First-principles data

| crystal | symmetry | theory | mean Bader charge on yttrium atoms [e] | mean Bader charge on magnesium atoms [e] | mean Bader charge on zinc atoms [e] |
|---|---|---|---|---|---|
| Y5MgZn4 | P4/mmm | r2SCAN meta-GGA | 1.39 | -0.69 | -1.57 |